When stibnite-type Bi2S3 is calculated with revPBE (remark: it relaxed far from the starting structure), the unit-cell volume (20 atoms) is 710.6 Å³. We ran r²SCAN on AuCa4Si3 (space group Amm2, orthorhombic) and found that its unit cell volume (Z = 2) is 391.7 Å³ and its volume per atom is 24.48 Å³. We ran LDA on VMg2I6 (space group P-31m, trigonal) and found that its unit cell volume (Z = 1) is 286.3 Å³. We ran r²SCAN on SnAlTi4C2 (space group P-6m2, hexagonal) and found that its volume of the conventional unit cell (8 atoms) is 115.0 Å³. We ran r²SCAN on CrRuZn (space group I4mm) and found that its cell volume (6 atoms) is 80.40 Å³ and its volume per atom is 13.40 Å³. We ran r2SCAN+SOC on Ni3Sb (space group P63/mmc, hexagonal) and found that its unit cell volume is 100.5 Å³ and its number of atoms in the cell is 8. We ran r²SCAN on CsCl-type PdCa and found that its unit cell volume (2 atoms) is 43.08 Å³ and its volume per atom is 21.54 Å³. When BiTl (space group I41/amd, tetragonal) is calculated with r2SCAN+rVV10, the volume of the conventional unit cell is 244.7 Å³ and the number of formula units Z is 4. We ran r²SCAN on Li2NiO3 (space group C2/m) and found that its unit-cell volume (Z = 4) is 189.4 Å³ and its volume per atom is 7.890 Å³. When Rb5Np2O12 (space group C2/m, monoclinic) is calculated with r²SCAN, the cell volume V is 751.6 Å³ and the number of formula units Z is 2. We ran r²SCAN on Pt5Si4 (space group I4/m, tetragonal) and found that its unit cell volume (Z = 2) is 299.9 Å³. We ran PBE on Sr(IO3)2 (space group C2/c) and found that its conventional cell volume (36 atoms) is 644.0 Å³. We ran CHGNet 0.3.0 (machine-learned potential) on Mn2CoGe (space group F-43m) and found that its unit-cell volume (Z = 4) is 189.6 Å³. We ran r²SCAN on Zn2Hg2LaCs (space group P-3m1, trigonal) and found that its volume of the unit cell (6 atoms) is 185.8 Å³. We ran r²SCAN on Pu3BaK2O12 (space group P-1, triclinic) and found that its volume of the conventional unit cell (Z = 1) is 314.3 Å³. When Si5Sn (space group I-4m2) is calculated with vdW-DF3-opt2, the unit cell volume (12 atoms) is 269.5 Å³. When body-centered tetragonal Sn (space group I4/mmm, tetragonal) is calculated with PBEsol, the unit cell volume is 52.42 Å³ and the number of atoms in the cell is 2. When CdSb2 (space group I4122) is calculated with PET-OMat-S (machine-learned potential), the unit-cell volume is 396.5 Å³, the number of formula units Z is 4 and the volume per atom is 33.04 Å³. When TiAl2 (space group Cmmm) is calculated with PET-OMat-S (machine-learned potential), the cell volume V (12 atoms) is 191.1 Å³. When RuY (space group R-3m, rhombohedral) is calculated with r2SCAN+D3(BJ)-ATM, the unit cell volume (hexagonal axes) is 120.6 Å³ and the number of atoms in the cell is 6. We ran HSE06 on BaCaIr2Ge6 (space group Amm2) and found that its cell volume (20 atoms) is 405.4 Å³. We ran PET-OMAD-S (machine-learned potential) on Al8As5Sb3 (space group R3m, rhombohedral) and found that its unit cell volume (hexagonal axes) is 1206 Å³, its number of atoms in the cell is 48 and its volume per atom is 25.13 Å³. We ran MACE-MPA-0 (machine-learned potential) on InLiCs2I6 (space group P4/mmm, tetragonal) (remark: doubtful: it relaxed to a cell whose proportions differ from the given one's by over 8%) and found that its conventional cell volume (Z = 1) is 456.8 Å³. When In2TeSe (space group R3m, rhombohedral) is calculated with PBE+D3(BJ), the unit cell volume (hexagonal axes) is 385.4 Å³, the number of atoms in the cell is 12 and the volume per atom is 32.12 Å³. We ran PBEsol+D3 on KGeSb (space group P63mc) and found that its cell volume is 182.8 Å³ and its number of formula units Z is 2. When In2Sb4S8ClF (space group Cm) is calculated with SevenNet-0+D3(BJ) (machine-learned potential), the unit cell volume (Z = 2) is 730.3 Å³. We ran CHGNet 0.3.0 (machine-learned potential) on V2CdMnO7 (space group C2, monoclinic) (remark: not the ground state) and found that its volume of the unit cell (Z = 2) is 309.9 Å³ and its volume per atom is 14.09 Å³. When KCuPO4 (space group Cmce) is calculated with r²SCAN, the cell volume (Z = 8) is 815.4 Å³. When Al2InBP4 (space group Amm2, orthorhombic) is calculated with SevenNet-l3i5 (machine-learned potential), the unit cell volume is 307.9 Å³ and the number of formula units Z is 2. When Re3NbSe6Te2 (space group P3m1, trigonal) is calculated with rev-vdW-DF2, the unit cell volume is 259.4 Å³, the number of atoms in the cell is 12 and the volume per atom is 21.62 Å³. When Zn2HgBe2Se5 (space group R3m, rhombohedral) is calculated with SevenNet-l3i5 (machine-learned potential), the conventional cell volume (hexagonal axes) is 672.2 Å³, the number of formula units Z is 3 and the volume per atom is 22.41 Å³. When ZnMgSSe (space group Pmm2, orthorhombic) is calculated with PET-OMat-S (machine-learned potential), the unit cell volume is 93.60 Å³, the number of atoms in the cell is 4 and the volume per atom is 23.40 Å³.